First-principles data

| Crystal | Space group | Case | Method | Remark | Result |
|---|---|---|---|---|---|
| Ba2MgCd4Al3 | P-4m2 | - | PBEsol | without LO-TO splitting | highest Γ-point phonon frequency 238 cm⁻¹ |
| F8 I1 K3 | I4/mmm | - | r2SCAN | - | electric field gradient (EFG) V$_{zz}$ at iodine nuclei -0.092 ×10²¹ V/m²; asymmetry parameter of the electric field gradient at I 0.00; absolute value of eQV_zz/h at the iodine nucleus 1.53 MHz; maximum iodine nuclear quadrupole resonance (NQR) frequency 0.459 MHz; electric field gradient (EFG) V$_{zz}$ at fluorine nuclei 13.9 ×10²¹ V/m²; asymmetry parameter of the electric field gradient at F 0.02 |
| Ba1 Bi1 Pt2 Sb1 | P2$_{1}$/m | - | r²SCAN+rVV10 | - | bandwidth of hyperbolic dispersion 0.00 eV; interband ε$_{2}$ averaged over 800–2500 nm 30 |
| Hg1 Se3 Sn1 | C222 | - | r²SCAN+rVV10 | - | magnetization M 0.00 Bohr magnetons per atom |
| C1 Cr3 Ta3 | Fd$\bar{3}$m | - | r2SCAN | - | plasma frequency ω$_{p}$ 1.09 eV; Fermi-surface rms average of v$_{F}$ 2.37 ×10⁵ m/s; ρ$_{0λ}$ product 107 ×10⁻¹⁶ Ω m² |
| B1 Ru3 Zr1 | Pm$\bar{3}$m | - | HSE06 | - | lowest q = 0 optical phonon frequency ν$_{opt}$ (minus sign if imaginary) 164.8 cm⁻¹ |
| La3Pd2In9 | Immm | - | r2SCAN | - | shear modulus 33.2 GPa; Young's modulus 85.2 GPa; Poisson's ratio (μ) 0.28; density 7.94 g/cm³; bulk modulus 64.0 GPa; Ranganathan–Ostoja-Starzewski anisotropy index 0.67 |
| Ge2 N1 | I$\bar{4}$ | - | r2SCAN | - | cell volume per atom 16.8 Å^3/atom |
| osmium trioxide difluoride (OsO$_{3}$F$_{2}$) | P2$_{1}$/c | at 300 kelvin | r²SCAN+rVV10 | - | phonon frequency below which 50% of the heat is carried for a grain size of 100 nm 39 cm⁻¹; phonon frequency below which 90% of the heat is carried for a grain size of 100 nm 163 cm⁻¹ |
| NbTe$_{2}$(20$\bar{1}$) [C2/m] deposited on KCl(110) [Fm$\bar{3}$m] | - | - | r²SCAN+rVV10 | this method failed a lab check: work of separation | work of separation 0.214 J/m^2 |
| Bi1 In9 Sn2 | P4/mmm | neutral Sn antisite on the In site ($\mathrm{Sn_{In}}$) (site 2 of 4), simulation box of 24 atoms | PBEsol | - | mean radial displacement of the defect's first coordination shell (positive outward) -0.006 Å; maximum host-atom displacement 0.021 Å |
| Be2 F8 Hg1 Tl2 | R$\bar{3}$m | - | r²SCAN+rVV10 | - | closest Be–F contact distance 1.51 Å; closest Hg–F contact distance 2.36 Å; closest Tl–F contact distance 2.46 Å |